DFT results

| Formula | Symmetry | Method | Remark | Energy of mixing ΔE_mix (reference states: Bi2In2Sb2Se9 and Bi2In2Ga2Se9, both in space group C2/m) [meV per atom] |
|---|---|---|---|---|
| Bi2In2GaSbSe9 | Cm | HSE06+D3 | doubtful: the cell and its end members may not have kept one structure | -0.921 |